Calculated properties

Compound & Space group & Functional & Remark & Calculated band gap [eV] \\
\hline
Er3SiO4(SeO3)2F & Pnna & HSE06 & 4f levels left out & 5.76 \\
strontium aluminum iridium oxide (Sr6AlIr2O12) & C2/m & HSE06 & - & 0.65 \\